Computed values

MgPtSe2 (Immm) by r2SCAN+rVV10 → interband threshold energy Eib 1.09 eV, absorptance averaged over the solar spectrum in the opaque limit 67 %, visible light transmittance of a 10 nm film 39 %, hyperbolic bandwidth 0.00 eV, average interband contribution to Im(ε) in the 800–2500 nm range 1.0
Ga5P3Te3 (Pmm2, No. 25) by r2SCAN+rVV10 → interband threshold energy Eib 1.64 eV, absorptance averaged over the solar spectrum in the opaque limit 66 %, visible light transmittance of a 10 nm film 47 %, hyperbolic bandwidth 0.00 eV, average interband contribution to Im(ε) in the 800–2500 nm range 0.52